DFT results

formula; symmetry; method; calculated min. direct gap [eV]; calculated electronic band gap Eg with SOC included [eV]
CsYGeS4; P21/m; HSE; 3.29; 3.17